First-principles data

With r2SCAN+rVV10, we obtain for Sr2ZnSiS5 (P21/c, No. 14) a magnetization M of 0.00 μ_B/atom.
Calculations on a random alloy of Mo2.5Ta2.5Si3 (I4/mcm) with r²SCAN yield a mixing enthalpy of -13.7 meV/atom, a solid-solution interaction parameter W of -0.088 eV per shared site, a density of 10.75 g/cm3 and a deviation from Vegard's law, (V − V_Vegard)/V_Vegard of 0.0 %.
Calculations on a substitutional Mg impurity at the Sb site (Mg_Sb) in Sb2Se3 (C2/m, No. 12) (4i position, fractional coordinates 0.3, 0, 0.86) with HSE yield an acceptor ionization energy (0/−) of 0.00 eV and an acceptor level (0/−) below Ec of 0.83 eV.
Measurements on Mg2Ge (Fm-3m) find a = 6.379 Å (CaF2 type, powder X-ray diffraction). Calculations on antifluorite Mg2Ge (Fm-3m) with HSE yield an a-axis length of 6.383 Å.
Calculations on C2H4N2O2 (P21/c, No. 14) with r2SCAN+rVV10 shifted to the HSE06 gap yield a refractive index n (λ → ∞) of 1.85, an optical dielectric constant of 3.43, a refractive index at a wavelength of 589 nm of 1.96, a birefringence Δn at long wavelengths of 0.642, a birefringence at 589 nm of 0.816 and a reciprocal dispersive power of 9.3.
Calculations on Bi2GaAsTe6 (R-3, No. 148) with r2SCAN+rVV10 yield a magnetization M of 0.00 μ_B/atom.
Calculations on SrTiPt2Ga (I-4m2, No. 119) (biaxially strained by -0.5% in the (001) plane) with HISS yield a lowest q = 0 optical phonon frequency ν_opt (minus sign if imaginary) of 95.76 cm⁻¹.
With r2SCAN with HSE06 band edges, we obtain for a vacancy on the H sublattice (V_H) in KZr(HPO4)(PO4) (P2/c, No. 13) an unpaired electron number in the q = +1 state of 0.00, an unpaired electron number in the q = 0 state of 1 and an unpaired electron number in the q = -1 state of 0.00.
With r²SCAN, we obtain for VBe3 (Pm-3m) a K0 of 151 GPa.
Calculations on a film of cubic BeSe (100) on tetragonal AgYTe2 (001) with r2SCAN+rVV10 with HSE06 band edges yield a valence band offset (BeSe relative to AgYTe2) of -1.45 eV and a conduction band offset (BeSe relative to AgYTe2) of 0.447 eV.
Calculations on LiSmP4O12 (C2/c, No. 15) with r²SCAN yield a bulk/shear modulus ratio of 1.61, a longitudinal sound velocity of 5.62 km s⁻¹, a transverse wave speed cT of 3.27 km s⁻¹, a mean sound velocity vm of 3.63 km s⁻¹, a Debye temp. of 465 K and a κph,min of 1.3 W m-1 K-1.
With r2SCAN with HSE06 band edges, we obtain for a substitutional Li impurity at the Zn site (Li_Zn) in wurtzite ZnO (P63mc, No. 186) (growth conditions most conducive to defect formation) (remark: further charges may be stable) a defect formation energy of the +1 charge state for EF at the valence band edge of 2.29 eV, a defect formation energy of the 0 charge state for EF at the valence band edge of 1.65 eV and a defect formation energy of the -1 charge state for EF at the valence band edge of 2.02 eV.